At the r²SCAN level, tetragonal Al2ZnSc3 (P4/mmm) shows a volume of 19 Å³/atom.